First-principles data

Compound  Symmetry  System  Method  Computed band gap [eV]
CuBiSrTe3  No. 11  -  DFT-HSE06  1.26
antifluorite Li2Se  -  -  r2SCANh  4.00
Cu3Ag2F8  No. 2  -  r2SCAN+U  1.72
Pt7Co  No. 225  under biaxial strain of -1% in the (001) plane  DFT-HSE06  0.00